Compound; Space group; Method; Total spin moment per formula unit [μB]
MnNi2As; P4/mmm; MS-B86bl; 0.21